zinc-blende cadmium sulfide (F-43m, cubic) by G0W0 from r²SCAN → minimum direct G0W0 band gap (r2SCAN starting point) 2.31 eV, difference between the direct and fundamental band gaps (G0W0 from r2SCAN) 0.00 eV [measured: band gap = 2.42 eV (sphalerite, 298 K)]
trigonal KLaAg6Sc3SbO12 (P312, trigonal), start: r²SCAN by G0W0 from r²SCAN → minimum direct G0W0 band gap (r2SCAN starting point) 2.90 eV, difference between the direct and fundamental band gaps (G0W0 from r2SCAN) 0.00 eV